## Mn$_{2}$Si in I4/mmm
r²SCAN results
unscreened free-electron (Drude) plasma energy: 1.89 eV
minimum unscreened ħω_p over polarizations: 1.80 eV
lowest-energy plasmon: 19.87 eV
absorptance averaged over the solar spectrum in the opaque limit: 44 %
fraction of daylight transmitted by a 10-nm-thick film: 20 %
hyperbolic window width: 0.00 eV

## YIrZn$_{2}$ in Pnma
r²SCAN results
unscreened free-electron (Drude) plasma energy: 2.64 eV
minimum unscreened ħω_p over polarizations: 2.25 eV
lowest-energy plasmon: 13.59 eV
absorptance averaged over the solar spectrum in the opaque limit: 46 %
fraction of daylight transmitted by a 10-nm-thick film: 25 %
hyperbolic window width: 0.00 eV

## Y3Mg3Rh2Zn in P-62m
r²SCAN results
unscreened free-electron (Drude) plasma energy: 3.56 eV
minimum unscreened ħω_p over polarizations: 2.80 eV
lowest-energy plasmon: 12.37 eV
plasmonic FOM (−Re ε/Im ε) at 633 nm: 0.27
absorptance averaged over the solar spectrum in the opaque limit: 35 %
fraction of daylight transmitted by a 10-nm-thick film: 23 %

## CaPd$_{2}$Sn in R$\bar{3}$m
r²SCAN results
unscreened free-electron (Drude) plasma energy: 6.46 eV
minimum unscreened ħω_p over polarizations: 5.01 eV
lowest-energy plasmon: 10.98 eV
plasmonic FOM (−Re ε/Im ε) at 633 nm: 0.81
absorptance averaged over the solar spectrum in the opaque limit: 35 %

## Pt$_{2}$HfGa in P6$_{3}$/mmc
r²SCAN results
unscreened free-electron (Drude) plasma energy: 4.42 eV
minimum unscreened ħω_p over polarizations: 2.59 eV
lowest-energy plasmon: 14.54 eV
absorptance averaged over the solar spectrum in the opaque limit: 52 %
fraction of daylight transmitted by a 10-nm-thick film: 40 %
hyperbolic window width: 0.20 eV

## Sc$_{5}$Mg$_{2}$NiPd$_{2}$ in P4/mbm
r²SCAN results
unscreened free-electron (Drude) plasma energy: 2.69 eV
minimum unscreened ħω_p over polarizations: 2.38 eV
lowest-energy plasmon: 11.80 eV
plasmonic FOM (−Re ε/Im ε) at 633 nm: 0.35
absorptance averaged over the solar spectrum in the opaque limit: 40 %
fraction of daylight transmitted by a 10-nm-thick film: 30 %

## Ti$_{3}$Ir$_{2}$Ga$_{3}$ in P$\bar{6}$2m
r²SCAN results
unscreened free-electron (Drude) plasma energy: 2.22 eV
minimum unscreened ħω_p over polarizations: 1.82 eV
lowest-energy plasmon: 14.99 eV
plasmonic FOM (−Re ε/Im ε) at 633 nm: 0.14
absorptance averaged over the solar spectrum in the opaque limit: 39 %
fraction of daylight transmitted by a 10-nm-thick film: 18 %

## V3Cr2Ni in P4/mmm
r²SCAN results
unscreened free-electron (Drude) plasma energy: 3.90 eV
minimum unscreened ħω_p over polarizations: 3.37 eV
lowest-energy plasmon: 12.78 eV
absorptance averaged over the solar spectrum in the opaque limit: 41 %
fraction of daylight transmitted by a 10-nm-thick film: 16 %
hyperbolic window width: 0.00 eV

## Hf$_{3}$Pt$_{2}$Al$_{4}$ in C2/m
r²SCAN results
unscreened free-electron (Drude) plasma energy: 3.14 eV
minimum unscreened ħω_p over polarizations: 2.71 eV
lowest-energy plasmon: 18.03 eV
absorptance averaged over the solar spectrum in the opaque limit: 46 %
fraction of daylight transmitted by a 10-nm-thick film: 25 %
hyperbolic window width: 0.00 eV

## La$_{6}$RuGe$_{2}$ in P$\bar{6}$2m
r²SCAN results
unscreened free-electron (Drude) plasma energy: 1.99 eV
lowest-energy plasmon: 11.32 eV
absorptance averaged over the solar spectrum in the opaque limit: 43 %
fraction of daylight transmitted by a 10-nm-thick film: 21 %
hyperbolic window width: 0.00 eV
mean interband ε″ (800–2500 nm): 41

## ZrAu$_{6}$Ga in C2/m
r²SCAN results
unscreened free-electron (Drude) plasma energy: 3.64 eV
minimum unscreened ħω_p over polarizations: 2.75 eV
lowest-energy plasmon: 11.58 eV
plasmonic FOM (−Re ε/Im ε) at 633 nm: 0.23
absorptance averaged over the solar spectrum in the opaque limit: 38 %
fraction of daylight transmitted by a 10-nm-thick film: 19 %

## AuBe$_{12}$ in I4/mmm
r²SCAN results
unscreened free-electron (Drude) plasma energy: 4.76 eV
minimum unscreened ħω_p over polarizations: 4.48 eV
lowest-energy plasmon: 19.17 eV
absorptance averaged over the solar spectrum in the opaque limit: 45 %
fraction of daylight transmitted by a 10-nm-thick film: 29 %
hyperbolic window width: 0.00 eV

## Ti$_{2}$Nb$_{3}$Mo$_{2}$ in C2/m
r²SCAN results
unscreened free-electron (Drude) plasma energy: 4.76 eV
minimum unscreened ħω_p over polarizations: 3.85 eV
lowest-energy plasmon: 10.60 eV
plasmonic FOM (−Re ε/Im ε) at 633 nm: 0.18
absorptance averaged over the solar spectrum in the opaque limit: 33 %
fraction of daylight transmitted by a 10-nm-thick film: 18 %

## HfTi$_{2}$S in Cmcm
r²SCAN results
unscreened free-electron (Drude) plasma energy: 2.65 eV
minimum unscreened ħω_p over polarizations: 2.48 eV
lowest-energy plasmon: 20.28 eV
absorptance averaged over the solar spectrum in the opaque limit: 44 %
fraction of daylight transmitted by a 10-nm-thick film: 23 %
hyperbolic window width: 0.00 eV

## NiPt$_{3}$ in Imm2
r²SCAN results
unscreened free-electron (Drude) plasma energy: 6.03 eV
minimum unscreened ħω_p over polarizations: 5.01 eV
plasmonic FOM (−Re ε/Im ε) at 633 nm: 0.73
absorptance averaged over the solar spectrum in the opaque limit: 27 %
fraction of daylight transmitted by a 10-nm-thick film: 20 %
hyperbolic window width: 0.00 eV

## ScHf$_{3}$Ge$_{4}$ in Pm
r²SCAN results
unscreened free-electron (Drude) plasma energy: 3.43 eV
minimum unscreened ħω_p over polarizations: 2.68 eV
lowest-energy plasmon: 17.92 eV
absorptance averaged over the solar spectrum in the opaque limit: 47 %
fraction of daylight transmitted by a 10-nm-thick film: 26 %
hyperbolic window width: 0.00 eV

## ScMo3B4 in Amm2
r²SCAN results
unscreened free-electron (Drude) plasma energy: 3.94 eV
minimum unscreened ħω_p over polarizations: 3.72 eV
lowest-energy plasmon: 22.61 eV
plasmonic FOM (−Re ε/Im ε) at 633 nm: 0.03
absorptance averaged over the solar spectrum in the opaque limit: 41 %
fraction of daylight transmitted by a 10-nm-thick film: 22 %

## YbNiCu$_{4}$ in F$\bar{4}$3m
r²SCAN results
unscreened free-electron (Drude) plasma energy: 3.70 eV
lowest-energy plasmon: 10.36 eV
plasmonic FOM (−Re ε/Im ε) at 633 nm: 0.55
absorptance averaged over the solar spectrum in the opaque limit: 34 %
fraction of daylight transmitted by a 10-nm-thick film: 26 %
mean interband ε″ (800–2500 nm): 50

## Ba4SbP in P4/mmm
r2SCAN+rVV10 results
unscreened free-electron (Drude) plasma energy: 2.23 eV
lowest-energy plasmon: 8.91 eV
absorptance averaged over the solar spectrum in the opaque limit: 72 %
fraction of daylight transmitted by a 10-nm-thick film: 60 %
hyperbolic window width: 0.00 eV
mean interband ε″ (800–2500 nm): 3.3

## PdPtAl in Pnma
r²SCAN results
unscreened free-electron (Drude) plasma energy: 4.76 eV
minimum unscreened ħω_p over polarizations: 3.54 eV
lowest-energy plasmon: 17.93 eV
plasmonic FOM (−Re ε/Im ε) at 633 nm: 0.19
absorptance averaged over the solar spectrum in the opaque limit: 39 %
fraction of daylight transmitted by a 10-nm-thick film: 24 %

## SrRhPdGa2 in I-4m2
r²SCAN results
unscreened free-electron (Drude) plasma energy: 4.49 eV
minimum unscreened ħω_p over polarizations: 3.96 eV
lowest-energy plasmon: 12.28 eV
plasmonic FOM (−Re ε/Im ε) at 633 nm: 0.44
absorptance averaged over the solar spectrum in the opaque limit: 39 %
fraction of daylight transmitted by a 10-nm-thick film: 31 %

## La$_{2}$Rh$_{4}$Ga$_{3}$ in Cmce
r²SCAN results
unscreened free-electron (Drude) plasma energy: 2.67 eV
minimum unscreened ħω_p over polarizations: 2.36 eV
lowest-energy plasmon: 13.94 eV
absorptance averaged over the solar spectrum in the opaque limit: 44 %
fraction of daylight transmitted by a 10-nm-thick film: 22 %
hyperbolic window width: 0.00 eV

## Y$_{2}$Au$_{2}$Zn in P4/mbm
r²SCAN results
unscreened free-electron (Drude) plasma energy: 4.57 eV
minimum unscreened ħω_p over polarizations: 4.11 eV
lowest-energy plasmon: 11.06 eV
plasmonic FOM (−Re ε/Im ε) at 633 nm: 0.75
absorptance averaged over the solar spectrum in the opaque limit: 37 %
fraction of daylight transmitted by a 10-nm-thick film: 41 %

## Cu2MnAl Heusler alloy in Fm-3m
r²SCAN results
unscreened free-electron (Drude) plasma energy: 7.26 eV
lowest-energy plasmon: 15.31 eV
plasmonic FOM (−Re ε/Im ε) at 633 nm: 1.3
absorptance averaged over the solar spectrum in the opaque limit: 35 %
fraction of daylight transmitted by a 10-nm-thick film: 57 %
mean interband ε″ (800–2500 nm): 12

## Cu$_{3}$Au$_{5}$ in P4/mmm
r²SCAN results
unscreened free-electron (Drude) plasma energy: 8.17 eV
minimum unscreened ħω_p over polarizations: 7.74 eV
plasmonic FOM (−Re ε/Im ε) at 633 nm: 1.3
absorptance averaged over the solar spectrum in the opaque limit: 22 %
fraction of daylight transmitted by a 10-nm-thick film: 43 %
hyperbolic window width: 0.00 eV

## ScRu2Al10 in Cmcm
r²SCAN results
unscreened free-electron (Drude) plasma energy: 2.24 eV
minimum unscreened ħω_p over polarizations: 1.93 eV
lowest-energy plasmon: 17.43 eV
absorptance averaged over the solar spectrum in the opaque limit: 43 %
fraction of daylight transmitted by a 10-nm-thick film: 17 %
hyperbolic window width: 0.00 eV

## ScCu$_{2}$Ga$_{3}$ in Immm
r²SCAN results
unscreened free-electron (Drude) plasma energy: 4.13 eV
minimum unscreened ħω_p over polarizations: 3.27 eV
lowest-energy plasmon: 14.54 eV
plasmonic FOM (−Re ε/Im ε) at 633 nm: 0.20
absorptance averaged over the solar spectrum in the opaque limit: 36 %
fraction of daylight transmitted by a 10-nm-thick film: 16 %

## ScRhZn in Cmcm
r²SCAN results
unscreened free-electron (Drude) plasma energy: 4.70 eV
minimum unscreened ħω_p over polarizations: 3.86 eV
lowest-energy plasmon: 13.08 eV
plasmonic FOM (−Re ε/Im ε) at 633 nm: 0.05
absorptance averaged over the solar spectrum in the opaque limit: 41 %
fraction of daylight transmitted by a 10-nm-thick film: 31 %

## CaRhIrAs$_{2}$ in I$\bar{4}$m2
r²SCAN results
unscreened free-electron (Drude) plasma energy: 4.22 eV
minimum unscreened ħω_p over polarizations: 4.03 eV
lowest-energy plasmon: 7.01 eV
absorptance averaged over the solar spectrum in the opaque limit: 47 %
fraction of daylight transmitted by a 10-nm-thick film: 33 %
hyperbolic window width: 0.00 eV

## ScTiFeCo in F-43m
r²SCAN results
unscreened free-electron (Drude) plasma energy: 3.74 eV
lowest-energy plasmon: 14.73 eV
absorptance averaged over the solar spectrum in the opaque limit: 44 %
fraction of daylight transmitted by a 10-nm-thick film: 19 %
mean interband ε″ (800–2500 nm): 31

## YbIrGe3 in I4mm
r²SCAN results
unscreened free-electron (Drude) plasma energy: 3.55 eV
minimum unscreened ħω_p over polarizations: 3.31 eV
lowest-energy plasmon: 17.54 eV
plasmonic FOM (−Re ε/Im ε) at 633 nm: 0.36
absorptance averaged over the solar spectrum in the opaque limit: 42 %
fraction of daylight transmitted by a 10-nm-thick film: 28 %

## LaPtSiN in P4/nmm
r²SCAN results
unscreened free-electron (Drude) plasma energy: 3.50 eV
minimum unscreened ħω_p over polarizations: 3.42 eV
lowest-energy plasmon: 14.40 eV
absorptance averaged over the solar spectrum in the opaque limit: 61 %
fraction of daylight transmitted by a 10-nm-thick film: 49 %
hyperbolic window width: 0.00 eV